| formula | symmetry | system | theory | remark | result |
|---|---|---|---|---|---|
| C₃₂H₃₀Fe₂N₄O₂ | No. 2 | - | r²SCAN+rVV10 | - | electron mass (at 4° from a) 6.0 m_e; electron mass (at 7° from [01−1]) 26 m_e |
| ScAlO3 perovskite | Pnma | Cr on Sc's site | r²SCAN with HSE06 band edges | - | transition level above valence band (+3/+2) 0.54 eV; transition level below conduction band (+3/+2) 6.03 eV; transition level above valence band (+2/+1) 0.80 eV; transition level below conduction band (+2/+1) 5.77 eV; transition level above valence band (+1/0) 1.60 eV; transition level below conduction band (+1/0) 4.98 eV |
| TaFeCoGa | F-43m | (111) surface, ending in half a plane of Fe over Ta | r²SCAN | - | work function 4.05 eV |
| K₄GeSe₄ | No. 218 | Se antisite on the Ge site (SeGe), at (0, 0, 0) on Wyckoff site 2a, growth optimized to form this defect | r²SCAN+rVV10 with HSE06 band edges | further charges may be stable | formation energy with Fermi level at valence band top (charge +1) 0.52 eV; formation energy with Fermi level at valence band top (charge 0) 1.19 eV; formation energy with Fermi level at valence band top (charge -1) 3.54 eV; formation energy with Fermi level at valence band top (charge -2) 6.21 eV |
| MgCN₂ | No. 166 | - | derived from r²SCAN and from AFQMC on cohesion (with the RPA's size correction) | - | cohesive energy by AFQMC per volume 0.4975 eV/Å³ |
| Nb₅Pt₄Cu | No. 123 | - | r²SCAN | - | width of hyperbolic range 0.00 eV; mean interband ε2 from 800 to 2500 nm 40 |
| YInBr6 | C2 | - | HSE | - | computed least direct gap 3.80 eV; computed band gap with spin-orbit coupling 3.71 eV |
| LiInSnSe4 | I-4 | - | r²SCAN+rVV10 | - | electrons per atom (filled shells, In 5s) 1.0; band centre from the valence band top (filled shells, In 5s) -5.70 eV; electrons per atom (filled shells, In 5p) 1.6; electrons per atom (filled shells, Sn 5s) 1.2; band centre from the valence band top (filled shells, Sn 5s) -7.56 eV; electrons per atom (filled shells, Sn 5p) 2.0 |